Sr4O3 [R-3m] | DFT (r2SCAN) | volume of the conventional unit cell (hexagonal axes, Z = 3): 445.8 Å³
K2AlBiH2 [Imm2] | DFT (r2SCAN) | unit cell volume (12 atoms): 304.9 Å³ | volume per atom: 25.41 Å³
TeSeO4 [P-1] | rev-vdW-DF2 | cell volume V: 371.2 Å³ | number of formula units Z: 4
Re5Ni10In4Sb [R-3m] | DFT (PBE) | cell volume V (hexagonal axes): 847.2 Å³ | number of atoms in the cell: 60
HfPtGe [P-62m] | DFT (PBEsol) | conventional cell volume (9 atoms): 149.6 Å³
MgBe3TiB3P3O18 [P-6c2] | hybrid DFT (HSE06) | unit cell volume (Z = 2): 629.3 Å³
Cu1 Ga2 Sc2 [C2/m, no. 12] | DFT (r2SCAN) | unit cell volume (20 atoms): 356.6 Å³
Si1 Sn1 [I213, no. 199] | DFT (r2SCAN) | unit cell volume: 393.5 Å³ | number of atoms in the cell: 16
Cu5 Ge6 O18 Zn1 [P2/m, no. 10] | DFT (r2SCAN) | conventional cell volume: 365.1 Å³ | number of atoms in the cell: 30
Cr1 Cu2 Pd1 [P4/mmm, no. 123] | DFT (PBEsol) | conventional cell volume (Z = 1): 51.60 Å³
RbFeCuAs2 [I-4m2] | DFT (r2SCAN) | cell volume (Z = 2): 226.8 Å³
NbNiSi [F-43m] | PET-OMat-S (machine-learned potential) | volume of the unit cell: 182.7 Å³ | number of atoms in the cell: 12
SrBi2S4 [R-3m] | rVV10 | unit-cell volume (hexagonal axes): 570.2 Å³ | number of formula units Z: 3
Ge1 O12 Si4 Sn1 [C2, no. 5] | DFT (r2SCAN) | volume of the conventional unit cell (36 atoms): 485.1 Å³
ScPdSn [P-62c] | DFT (r2SCAN) | unit-cell volume (18 atoms): 349.9 Å³
B6 Ca1 Cr1 V1 [Imm2, no. 44] | hybrid DFT (HSE06) | cell volume (18 atoms): 166.7 Å³
Cu1 Li1 Mn1 Se2 [I-4, no. 82] | hybrid DFT (HSE06) | unit-cell volume: 416.2 Å³ | number of formula units Z: 4
Bi2SSe2 [Pnma] | PET-OMAD-S (machine-learned potential) | cell volume V (Z = 4): 523.0 Å³ | volume per atom: 26.15 Å³
Ga4 P1 Sb3 [P-4m2, no. 115] | DFT (PBEsol) | volume of the conventional unit cell: 209.9 Å³ | number of formula units Z: 1
P1 W1 [P-6m2, no. 187] | PET-OMat-S (machine-learned potential) | unit cell volume (Z = 1): 29.20 Å³
S2 Se1 Sn3 [P21/m, no. 11] | vdW-DF-cx | cell volume (12 atoms): 292.2 Å³
Cu1 Ir1 Zn4 [P4/mmm, no. 123] | OFR2 | unit cell volume (Z = 1): 95.91 Å³
Cs2UO4 [I4/mmm] | DFT (PBEsol) | conventional cell volume: 283.4 Å³ | number of formula units Z: 2
Mg3 Zr1 [P4/mmm, no. 123] | DFT (r2SCAN) | volume of the unit cell: 88.73 Å³ | number of formula units Z: 1
In2 P1 Sb1 [P-4m2, no. 115] | PBEsol+D3(BJ)-ATM | conventional cell volume: 115.7 Å³ | number of formula units Z: 1
Al3 As2 Sb1 [I-4m2, no. 119] | DFT (PBEsol) | conventional cell volume: 299.3 Å³ | number of atoms in the cell: 12
Pd10 Ta1 V1 [C2/m, no. 12] | DFT (PBEsol) | volume of the unit cell: 349.2 Å³ | number of formula units Z: 2
Ag1 Au4 [I4/mmm, no. 139] | DFT (r2SCAN) | unit cell volume: 174.8 Å³ | number of formula units Z: 2
Na1 Pd3 [R-3m, no. 166] | DFT (r2SCAN) | volume of the unit cell (hexagonal axes, Z = 9): 634.7 Å³
B2 O6 Pu1 Rb2 [R-3m, no. 166] | r2SCAN+U | unit cell volume (hexagonal axes): 494.7 Å³ | number of formula units Z: 3
Al1 Cu1 I4 [I-4, no. 82] | r2SCAN+rVV10 | cell volume: 424.1 Å³ | number of formula units Z: 2
Ba3 La1 Zn4 [P4/mmm, no. 123] | DFT (r2SCAN) | conventional cell volume (8 atoms): 254.0 Å³